Within r2SCAN+U+rVV10, TlYVCl6 [P-31c] is found to have a hull distance of 41 meV per atom, a theoretical density of 3.51 g/cm3 and a formation energy per atom including spin-orbit coupling of -1.926 eV/atom.

Within r²SCAN, KNaEuNbO5 [No. 129] is found to have a hull distance of 0.0 meV per atom, a cohesive energy of the solid of 5.51 eV/atom and a theoretical density of 4.85 g/cm3.

Within r2SCAN+rVV10, Tl2PbHgBr4 [No. 12] is found to have a hull distance of 41 meV per atom, a cohesive energy of the solid of 2.65 eV/atom, a theoretical density of 7.21 g/cm3 and a formation energy per atom including spin-orbit coupling of -0.759 eV/atom.

Within r2SCAN+rVV10, C8H10Cl2N6Zn [No. 15] is found to have a hull distance of 177 meV per atom, a cohesive energy of the solid of 4.60 eV/atom and a theoretical density of 1.85 g/cm3.

Within r²SCAN, Ra3UO6 [No. 14] is found to have a hull distance of 0.0 meV per atom, a cohesive energy of the solid of 5.86 eV/atom, a theoretical density of 8.50 g/cm3 and a formation energy per atom including spin-orbit coupling of -3.200 eV/atom.

LiPuI3 [No. 11] was studied in r2SCAN+rVV10, where its hull distance equals 49 meV per atom, its cohesive energy of the solid equals 3.27 eV/atom, its theoretical density equals 5.77 g/cm3 and its formation energy per atom including spin-orbit coupling equals -1.287 eV/atom.

C5H12CdCl3N [No. 9] was studied in r2SCAN+rVV10, where its hull distance equals 54 meV per atom, its cohesive energy of the solid equals 3.94 eV/atom and its theoretical density equals 2.20 g/cm3.

Ba2B2O5 [No. 71] was studied in r²SCAN, where its hull distance equals 87 meV per atom, its cohesive energy of the solid equals 6.30 eV/atom and its theoretical density equals 3.87 g/cm3.